DFT results

* Y3Pt2Ni (P21/m): MACE-MPA-0 (machine-learned potential) unit cell volume (Z = 2) 263.0 Å³, volume per atom 21.92 Å³
* Zn4RhNi (I4/mmm, #139): HSE12s cell volume (12 atoms) 192.3 Å³